Simulation summary

## GaAlO3 (space group Pna21)
r²SCAN results
upper-bound estimate of the polarization reversal barrier Eb: 196 meV/atom
polar double-well depth (upper bound): 90.7 meV/atom
upper bound on the ideal switching field: 424 MV/cm
E_nonpolar − E_polar: 179 meV/atom

## cadmium hydroxide (space group Cm)
r²SCAN results
upper-bound estimate of the polarization reversal barrier Eb: 364 meV/atom
polar double-well depth (upper bound): 74.2 meV/atom
upper bound on the ideal switching field: 349 MV/cm
E_nonpolar − E_polar: 74.2 meV/atom

## GdY3O6 (space group C2)
r²SCAN results
upper-bound estimate of the polarization reversal barrier Eb: 174 meV/atom
polar double-well depth (upper bound): 159 meV/atom
E_nonpolar − E_polar: 159 meV/atom

## NiS3O9 (space group Cc)
r2SCAN+U results
upper-bound estimate of the polarization reversal barrier Eb: 66.8 meV/atom
polar double-well depth (upper bound): 51.1 meV/atom
upper bound on the ideal switching field: 256 MV/cm
E_nonpolar − E_polar: 51.1 meV/atom